Simulation summary

Compound, Space group, System, Method, Remark, Result
a-Ta0.7La0.3O1.6N0.4/GaN heterojunction, -, -, r2SCAN with hybrid band edges, a learned potential made the glass, "valence band offset (VBO, barrier for holes) 0.12 eV"
SnSi5, P-1, -, r2SCAN, -, volume per atom 22.2 Å^3/atom
Zr4GeSi3, Pm, -, r2SCAN, -, ε1 at 633 nm 0.67; imaginary part of the dielectric function at 633 nm 19
FeRh2Al3, P4/mmm, "double counting: fixed, bands: r2scan, kelvin: 600", r2SCAN+DMFT at 600 K with a fixed double counting, -, "magnetic-ion character at the poorer band edge in DMFT, set to 0 if gapless or if a wide band determines the gap 0.00 %"
Cr2Rh6Pt, C2/m, -, r2SCAN, -, partial DOS of Cr 3d states at EF per eV and Cr atom 0.94; partial DOS of Rh 4d states at EF per eV and Rh atom 1.02; partial DOS of Pt 5d states at EF per eV and Pt atom 0.84
ScHfPSe, R3m, -, r2SCAN, -, Im ε_inter at ħω = 0.5 eV 79; Im ε_inter at ħω = 0.75 eV 46; Im ε_inter at ħω = 1 eV 32; Im ε_inter at ħω = 1.25 eV 22; Im ε_inter at ħω = 1.5 eV 17; Im ε_inter at ħω = 2 eV 9.9
Cu2GaRuO4, P-3m1, -, r2SCAN shifted to the HSE06 gap, -, refractive index perpendicular to the c axis at 589 nm 3.48; refractive index along the c axis at 589 nm 2.68
Ca2MnIr3Ge4, P-4m2, -, r2SCAN, -, Fermi-level DOS including spin-orbit effects 0.52 per eV per atom
monoclinic GeAs, -, -, HSE06 + SOC, -, thermopower of the undoped material at 600 K assuming DOS-proportional scattering -569 μV K⁻¹; thermopower of the undoped material at 900 K assuming DOS-proportional scattering -196 μV K⁻¹
Co(0001) contact to 1L-WSSe (S side down), -, -, r2SCAN+rVV10 with HSE06 band edges, "this method failed a lab check: a barrier's change between two contacts, against spectra", n-type SBH 0.576 eV; p-type SBH 1.35 eV
Ba2HCl2F, P4/nmm, -, AFQMC on cohesion (against r2SCAN), -, AFQMC correction to the cohesive energy -0.05 eV/atom
Cs2AgAuTiS4, C222, at 1.5 GPa, HISS+SOC, -, theoretical band gap Eg 2.32 eV
Ca2Ir3As, R-3m, -, TM, -, E_f -0.47 eV/atom
Sc2TiNbN4, P2/m, -, r2SCAN, -, elastic modulus c44 191 GPa; elastic modulus c55 190 GPa; elastic modulus c66 178 GPa; elastic modulus c15 -28.7 GPa; elastic modulus c25 29.1 GPa; elastic modulus c35 0.4 GPa
Ba2RhPt, Amm2, -, r2SCAN, -, Im ε_inter at ħω = 3 eV 10; Im ε_inter at ħω = 5 eV 5.0
Sr3Si2P4, C2/c, at a temperature of 600 K, r2SCAN+rVV10, -, 50% thermal conductivity accumulation frequency 46 cm-1; 90% thermal conductivity accumulation frequency 118 cm-1